crystal, space group, method, remark, highest-frequency Γ mode without LO–TO splitting [1/cm]
PON, "Cc, monoclinic", hybrid DFT (HSE06), without LO-TO splitting, 1339